Computed values

Crystal & Space group & Method & Remark & Magnetic moment per formula unit [μB] \\
\hline
Ag3Fe3CrO8 & No. 12 & PBE+U & another spin order may be lower & 1.71 \\